* KPbMgCl₆ [P3̄1c, No. 163]: r2SCAN+rVV10 average Bader charge of K 0.87 e, average Bader charge of Pb 1.50 e, average Bader charge of Mg 1.74 e, average Bader charge of Cl -0.69 e
* LiCuO2 [P21/m]: r2SCAN+U+rVV10 V/N 9.2 Å³ per atom
* Sc₆Ru₅Sn [Immm, No. 71]: r²SCAN net magnetization 0.00 μB per atom
* La₂Y₂CSb₂ [I4/mmm, No. 139]: r2SCAN+rVV10 electric field gradient (EFG) Vzz at carbon nuclei 0.77 ×10²¹ V/m², electric field gradient asymmetry η at the carbon nucleus 0.00, electric field gradient (EFG) Vzz at antimony nuclei -2.20 ×10²¹ V/m², electric field gradient asymmetry η at the antimony nucleus 0.00, absolute value of the nuclear quadrupole coupling constant of antimony 28.9 MHz, highest Sb NQR frequency 8.68 MHz
* Bi10Mo3O24 [C2]: Meep, on r2SCAN with the gap of HSE06 248 nm extinction ratio as a wire-grid polarizer 15.9 dB, optical transmission through the wire-grid polarizer (WGP) at 248 nm 55 %
* TaNiPt2 [I4/mmm]: r2SCAN with the coupling to phonons electronic heat capacity coefficient γel (r2SCAN functional) 4.40 mJ/(mol K²)
* Y₂ZrNbN₄ [P2/m, No. 10]: r²SCAN g(EF) 0.33 per eV per atom
* (C₁₀H₁₀N₂I)(PF₆) [C2/m, No. 12]: r2SCAN+rVV10 a-axis hole effective mass 0.73 mₑ, hole effective mass along the b axis 3.1 mₑ